Simulation summary

DFT (r2SCAN) run on SrNiIO6 in C2 finished: elastic constant (C46) = -18.8 GPa
DFT (r2SCAN) run on ordered Ba0.25Sr0.75Zn in P4/mmm finished: elastic constant (C11) = 51.9 GPa, elastic constant (C12) = 11.4 GPa, elastic constant (C13) = 16.3 GPa, elastic constant (C33) = 47.0 GPa, elastic constant (C44) = 19.6 GPa, elastic constant (C66) = 15.1 GPa
r2SCAN+rVV10 run on Ho2MgSe4 in Fd-3m finished: elastic constant (C11) = 78.7 GPa, elastic constant (C12) = 50.3 GPa, elastic constant (C44) = 28.1 GPa
DFT (r2SCAN) run on NASICON-type Ti4Sn(PO4)6 finished: elastic constant (C15) = -0.8 GPa
r2SCAN+rVV10 run on Rb3InP2 in P-1 finished: elastic constant (C11) = 28.4 GPa, elastic constant (C12) = 10.5 GPa, elastic constant (C13) = 12.4 GPa, elastic constant (C22) = 29.5 GPa, elastic constant (C23) = 14.4 GPa, elastic constant (C33) = 34.5 GPa
DFT (r2SCAN) run on Ti4Rh3Pt2 in C2/m finished: elastic constant (C46) = 18.7 GPa
r2SCAN+rVV10 run on SrIn2As2 in P63/mmc finished: elastic constant (C11) = 99.1 GPa, elastic constant (C12) = 29.0 GPa, elastic constant (C13) = 29.7 GPa, elastic constant (C33) = 97.7 GPa, elastic constant (C44) = 31.0 GPa
DFT (r2SCAN) run on skutterudite Co2Sn3Se3 finished: elastic constant (C11) = 168 GPa, elastic constant (C12) = 45.2 GPa, elastic constant (C13) = 56.3 GPa, elastic constant (C33) = 165 GPa, elastic constant (C44) = 68.6 GPa, elastic constant (C14) = 12.1 GPa
DFT (r2SCAN) run on BaMgRhIn3 in Pmma finished: elastic constant (C44) = 35.3 GPa, elastic constant (C55) = 21.4 GPa, elastic constant (C66) = 47.5 GPa
DFT (r2SCAN) run on Hg2P3Cl in C2/c finished: elastic constant (C46) = -11.5 GPa
DFT (r2SCAN) run on MgZn2-type CsNa2 finished: elastic constant (C11) = 7.5 GPa, elastic constant (C12) = 2.9 GPa, elastic constant (C13) = 2.6 GPa, elastic constant (C33) = 8.3 GPa, elastic constant (C44) = 2.0 GPa
r2SCAN+U and HSE06 run on ScTi2O5 in Cc finished: elastic constant (C11) = 281 GPa, elastic constant (C12) = 127 GPa, elastic constant (C13) = 142 GPa, elastic constant (C22) = 338 GPa, elastic constant (C23) = 117 GPa, elastic constant (C33) = 297 GPa
DFT (r2SCAN) run on La2MnFe2 in C2/m finished: elastic constant (C46) = -5.3 GPa
DFT (r2SCAN) run on K2Cr3As3 in Amm2 finished: elastic constant (C11) = 115 GPa, elastic constant (C12) = 9.8 GPa, elastic constant (C13) = 8.0 GPa, elastic constant (C22) = 57.0 GPa, elastic constant (C23) = 15.7 GPa, elastic constant (C33) = 57.0 GPa
r2SCAN+U run on ZnCrAsO6 in P42nm finished: elastic constant (C11) = 283 GPa, elastic constant (C12) = 170 GPa, elastic constant (C13) = 155 GPa, elastic constant (C33) = 375 GPa, elastic constant (C44) = 79.6 GPa, elastic constant (C66) = 187 GPa
DFT (r2SCAN) run on PbSeO3 in P21/m finished: elastic constant (C44) = 12.7 GPa, elastic constant (C55) = 23.3 GPa, elastic constant (C66) = 12.4 GPa, elastic constant (C15) = 4.7 GPa, elastic constant (C25) = 6.5 GPa, elastic constant (C35) = 8.4 GPa
r2SCAN+rVV10 run on AuBO3 in P21/c finished: elastic constant (C46) = -55.2 GPa
r2SCAN+U run on CoFeSb4O12 in Cmmm finished: elastic constant (C11) = 397 GPa, elastic constant (C12) = 18.8 GPa, elastic constant (C13) = 141 GPa, elastic constant (C22) = 404 GPa, elastic constant (C23) = 136 GPa, elastic constant (C33) = 415 GPa
DFT (r2SCAN) run on ZnInGaSe2S2 in P1 finished: elastic constant (C24) = -5.8 GPa, elastic constant (C25) = -0.2 GPa, elastic constant (C26) = -0.5 GPa, elastic constant (C34) = -4.9 GPa, elastic constant (C35) = 0.1 GPa, elastic constant (C36) = 0.0 GPa
DFT (r2SCAN) run on CuAuSeS3 in P21/m finished: elastic constant (C11) = 37.2 GPa, elastic constant (C12) = 29.7 GPa, elastic constant (C13) = 32.4 GPa, elastic constant (C22) = 105 GPa, elastic constant (C23) = 23.8 GPa, elastic constant (C33) = 146 GPa
DFT (r2SCAN) run on Ba2Pd4InGa3 in P-4m2 finished: elastic constant (C11) = 102 GPa, elastic constant (C12) = 55.0 GPa, elastic constant (C13) = 63.2 GPa, elastic constant (C33) = 91.9 GPa, elastic constant (C44) = 26.4 GPa, elastic constant (C66) = 7.1 GPa
r2SCAN+rVV10 run on Sr11InP9 in Iba2 finished: elastic constant (C11) = 95.0 GPa, elastic constant (C12) = 25.2 GPa, elastic constant (C13) = 24.9 GPa, elastic constant (C22) = 67.0 GPa, elastic constant (C23) = 27.1 GPa, elastic constant (C33) = 87.2 GPa
DFT (r2SCAN) run on Ca2Pt7CuP3 in I-4m2 finished: elastic constant (C11) = 239 GPa, elastic constant (C12) = 120 GPa, elastic constant (C13) = 133 GPa, elastic constant (C33) = 244 GPa, elastic constant (C44) = 54.5 GPa, elastic constant (C66) = 49.7 GPa
DFT (r2SCAN) run on PdPtAl in Pnma finished: elastic constant (C11) = 317 GPa, elastic constant (C12) = 157 GPa, elastic constant (C13) = 134 GPa, elastic constant (C22) = 284 GPa, elastic constant (C23) = 171 GPa, elastic constant (C33) = 286 GPa